Calculated properties

Q: What does PET-MAD-S 1.6 (machine-learned potential) give for HISe2Y2 (space group Pmm2)?
A: The unit cell volume is 149.3 Å³, the number of formula units Z is 1 and the volume per atom is 24.88 Å³.

Q: What does r²SCAN+rVV10 give for AuBa2Se5Te (space group Cmc2_1)?
A: The unit cell volume is 1035 Å³ and the number of atoms in the cell is 36.

Q: What does r²SCAN give for AlAuCa (space group P-62m)?
A: The unit cell volume is 191.8 Å³, the number of atoms in the cell is 9 and the volume per atom is 21.31 Å³.

Task: estimate the r²SCAN result for Cu2SrZr (space group P4/mmm).
Answer: unit cell volume (Z = 1) 84.62 Å³

Q: What does r²SCAN give for Co2Fe2MnPd (space group P4mm)?
A: The unit cell volume is 75.30 Å³ and the number of formula units Z is 1.

Task: estimate the OFR2 result for Ni3Ru (space group Pm-3m).
Answer: unit cell volume 44.68 Å³ and number of formula units Z 1

Task: estimate the TM result for Al2Pt2Rh (space group C2/m).
Answer: unit cell volume (10 atoms) 148.9 Å³

Q: What does r²SCAN+rVV10 give for Br7Li3Sr2 (space group Cmc2_1)?
A: The unit cell volume (Z = 4) is 1417 Å³ and the volume per atom is 29.53 Å³.

Q: What does r²SCAN give for GaInSc6 (space group P-6m2)?
A: The unit cell volume is 177.2 Å³ and the number of atoms in the cell is 8.

Task: estimate the HSE result for AlCuNbNi (space group F-43m).
Answer: unit cell volume (16 atoms) 216.5 Å³ and volume per atom 13.53 Å³

Task: estimate the r²SCAN result for EuMgP4Th2 (space group R-3m).
Answer: unit cell volume (hexagonal axes) 587.8 Å³ and number of atoms in the cell 24

Q: What does r²SCAN give for Co2RhZr8 (space group C2/m)?
A: The unit cell volume (Z = 2) is 435.4 Å³.

Task: estimate the GGA-PBE result for As2Fe4Hf (space group P4_2/mnm).
Answer: unit cell volume (Z = 2) 188.4 Å³

Task: estimate the PET-OMAD-S (machine-learned potential) result for Al2CaTe4 (space group I422).
Answer: unit cell volume (Z = 2) 423.8 Å³ and volume per atom 30.27 Å³

Q: What does GGA-PBEsol give for NiS (space group Fm-3m)?
A: The unit cell volume is 100.8 Å³ and the number of formula units Z is 4.

Q: What does r²SCAN+D3(BJ) give for BiC4O6Sb (space group Cm)?
A: The unit cell volume is 321.0 Å³ and the number of formula units Z is 2.

Q: What does HSE give for AlBiRu3Y (space group P-6m2) (remark: doubtful)?
A: The unit cell volume is 112.3 Å³, the number of atoms in the cell is 6 and the volume per atom is 18.71 Å³.

Task: estimate the r²SCAN result for OSr (space group Pm-3m).
Answer: unit cell volume (Z = 1) 29.88 Å³ and volume per atom 14.94 Å³

Task: estimate the r²SCAN result for BaMo3O10 (space group P2_1/c).
Answer: unit cell volume 776.7 Å³ and number of atoms in the cell 56

Q: What does r²SCAN give for Ga9HfZr2 (space group P4/mmm)?
A: The unit cell volume (Z = 1) is 204.1 Å³.

Q: What does GGA-PBEsol give for Ag2GaSnSr (space group Imm2)?
A: The unit cell volume is 227.2 Å³, the number of atoms in the cell is 10 and the volume per atom is 22.72 Å³.

Q: What does GGA-PBEsol give for zincblende MgTe?
A: The unit cell volume (8 atoms) is 266.9 Å³.

Task: estimate the r²SCAN result for GeMn2Zn (space group P4/mmm).
Answer: unit cell volume 56.24 Å³, number of atoms in the cell 4 and volume per atom 14.06 Å³

Task: estimate the PET-OMat-S (machine-learned potential) result for Al4Co (space group R-3m).
Answer: unit cell volume (hexagonal axes, 15 atoms) 221.2 Å³

Task: estimate the MS0 result for rocksalt SbU.
Answer: unit cell volume 226.2 Å³, number of formula units Z 4 and volume per atom 28.28 Å³

Task: estimate the SevenNet-0+D3(BJ) (machine-learned potential) result for CuNaO (space group I4/mmm).
Answer: unit cell volume 352.5 Å³ and number of formula units Z 8

Q: What does r²SCAN+D3(BJ) give for Hg4SeTe4Zn (space group R3m)?
A: The unit cell volume (hexagonal axes) is 968.3 Å³ and the number of atoms in the cell is 30.

Q: What does r²SCAN give for CaLa2Ni2 (space group Cmmm)?
A: The unit cell volume is 266.9 Å³, the number of atoms in the cell is 10 and the volume per atom is 26.69 Å³.

Task: estimate the r²SCAN result for Pd5V4 (space group I4/mmm).
Answer: unit cell volume 259.9 Å³ and number of atoms in the cell 18

Task: estimate the HSE result for IrLiO2 (space group R-3m).
Answer: unit cell volume (hexagonal axes) 116.8 Å³ and number of formula units Z 3

Task: estimate the DFT-LDA result for LaPb3Te4 (space group Pm-3m).
Answer: unit cell volume (Z = 1) 262.2 Å³

Task: estimate the r²SCAN result for GeTmZn (space group P6_3/mmc).
Answer: unit cell volume (12 atoms) 231.6 Å³ and volume per atom 19.30 Å³